LaSc3O6 (R-3) | PBEsol (remark: doubtful) | phonon thermal conductivity along the c-axis at 300 K: 3.431 W/(m K)